DFT results

| Compound | Space group | Theory | Result |
|---|---|---|---|
| PdNi4Cu4 | I4/mmm | PBEsol+DMFT | Sommerfeld coefficient γ 51.228 mJ/(mol K²) |
| Ti4RhPt3 | Pm | r2SCAN meta-GGA | ΔE_hull 9 meV atom⁻¹; energy of cohesion 6.10 eV atom⁻¹; density of states at the Fermi level 0.59 per eV per atom; bare electronic specific heat coefficient γ 11.12 mJ/(mol K²); calculated density 11.52 g/cm3; formation energy with SOC -0.947 eV atom⁻¹ |